Simulation summary

According to HISS, Al3Ga2Sb5 (space group I-4m2, No. 119) has a calculated band-gap energy of 1.69 eV.
According to DFT (r2SCAN), Co2GdSiC (space group Cmcm, No. 63) has a calculated band-gap energy of 0.00 eV.
At the hybrid DFT (HSE06) level, Ga2AsSb (space group R-3m) shows a calculated band-gap energy of 0.00 eV. Experiment gives GaAs0.5Sb0.5 (alloy, F-43m) a band gap of 0.81 eV.
According to hybrid DFT (HSE06), Na2YBiO4 (space group P2/m) (at 2.5 GPa) has a calculated band-gap energy of 3.16 eV.
At the r2SCAN+U level, Cr2GaYSr2O7 (space group Ima2, No. 46) shows a calculated band-gap energy of 1.99 eV.
At the DFT (r2SCAN) level, AgCd3Ca4 (space group Im-3m, No. 229) shows a calculated band-gap energy of 0.00 eV.
According to HSE06+D3(BJ), TiHf2Se6 (space group R-3, No. 148) has a calculated band-gap energy of 0.44 eV.
According to hybrid DFT (HSE06), SrSbF5 (space group Pbcm, No. 57) has a calculated band-gap energy of 6.19 eV.
According to rev-vdW-DF2, InGeSe3 (space group P-31m, No. 162) has a calculated band-gap energy of 0.41 eV.
At the DFT (r2SCAN) level, the (101) surface of Al3Nb5 (space group I4/mcm, No. 140) (d_slab = 9.1 Å) shows a calculated band-gap energy of 0.00 eV.
At the PBEsol+D3(BJ) level, GaAlK2Se4 (space group C2, No. 5) (C2 ordering, 33% unlike pairs) shows a calculated band-gap energy of 2.48 eV.
According to hybrid DFT (HSE06), TiHf5N6 (space group C2/m, No. 12) has a calculated band-gap energy of 0.00 eV.
According to DFT (r2SCAN), Au2PdMn (space group I-4m2, No. 119) has a calculated band-gap energy of 0.00 eV.
According to hybrid DFT (HSE06), the (10-10) surface of NiHf6Se2 (space group P-62m, No. 189) (d_slab = 6.3 Å) has a calculated band-gap energy of 0.00 eV.
According to mBEEF, YMg2Si2 (space group P4/mmm, No. 123) (biaxially strained by +0.8% in the (001) plane) has a calculated band-gap energy of 0.00 eV.
At the hybrid DFT (HSE06) level, Pu2PaNa3Te6 (space group C2/m, No. 12) shows a calculated band-gap energy of 0.36 eV.